Computed values

Calculations on Y2Co3RuGe4 (P-4m2) with MS0 yield a cell volume of 159.8 Å³ and a number of atoms in the cell of 10.
With TPSS, we obtain for EuGe2-type BaSi2 a conventional cell volume of 75.44 Å³ and a number of atoms in the cell of 3.
With r2SCAN, we obtain for K2AgTaSe4 (Fddd) a unit cell volume (Z = 8) of 1984 Å³.
Calculations on Sc3GaO (Pm-3m) with WC yield a conventional cell volume of 79.73 Å³, a number of atoms in the cell of 5 and a volume per atom of 15.95 Å³.
Calculations on Th3Co3Sb4 (I-43d) with r2SCAN+rVV10 yield a volume of the conventional unit cell (Z = 4) of 882.4 Å³.
Calculations on CuPt-ordered Ga2AsSb (R3m) with PET-MAD-S 1.6 (machine-learned potential) yield a unit cell volume (hexagonal axes) of 310.1 Å³ and a number of formula units Z of 3.
With LDA, we obtain for Cu3Sn (P63/mmc) a cell volume V (8 atoms) of 107.0 Å³.
Calculations on HfO2 (Pbcn) with PET-OMAD-S (machine-learned potential) yield a unit-cell volume of 144.3 Å³ and a number of formula units Z of 4.
Calculations on NaLiPbGeS4 (I-4) with PBEsol yield a unit-cell volume (Z = 2) of 344.2 Å³.
With SevenNet-l3i5 (machine-learned potential), we obtain for Pt2B (P4/mmm) a unit cell volume of 40.12 Å³ and a number of formula units Z of 1.
With optB88-vdW, we obtain for Ba2HfO4 (I4/mmm) a volume of the conventional unit cell of 237.7 Å³ and a number of atoms in the cell of 14.
Calculations on SrMgIn3 (I-4m2) with BEEF-vdW yield a conventional cell volume (10 atoms) of 296.0 Å³.
With PET-OMAD-S (machine-learned potential), we obtain for BaScCuTe3 (Cmcm) a unit cell volume (24 atoms) of 675.6 Å³ and a volume per atom of 28.15 Å³.
With OFR2, we obtain for NpSe (Fm-3m) a unit cell volume of 190.4 Å³ and a number of atoms in the cell of 8.
With SCAN, we obtain for Mg7ZnSn4 (P-43m) a volume of the conventional unit cell of 301.1 Å³ and a number of formula units Z of 1.
With MACE-MPA-0 (machine-learned potential), we obtain for Cu3Co4Ge2 (P-3m1) a volume of the conventional unit cell of 105.0 Å³ and a number of atoms in the cell of 9.
Calculations on VNiIr2 (P4/mmm) with r2SCAN yield a volume of the conventional unit cell (Z = 1) of 51.80 Å³.
With EAM (force field), we obtain for MgAu3 (I4/mmm) a volume of the unit cell of 140.8 Å³ and a number of atoms in the cell of 8.
Calculations on AlGaMgO4 (Imma) with MACE-MPA-0 (machine-learned potential) yield a unit cell volume of 286.3 Å³ and a number of formula units Z of 4.
Calculations on NaAs3 (R-3m) with r2SCAN yield a unit cell volume (hexagonal axes, Z = 3) of 419.5 Å³ and a volume per atom of 34.96 Å³.
With PET-MAD-S 1.6 (machine-learned potential), we obtain for Li2HCl (R-3m) a unit cell volume (hexagonal axes, 12 atoms) of 158.3 Å³.
Calculations on BaLaO6I (P312) with SevenNet-0 (machine-learned potential) yield a volume of the unit cell (Z = 1) of 164.8 Å³.
With r2SCAN, we obtain for NiBeGa2 (P4mm) a cell volume of 50.76 Å³ and a number of formula units Z of 1.
Calculations on Ba7TiW8O32 (I-4) with B3LYP yield a unit cell volume of 1618 Å³ and a number of formula units Z of 2.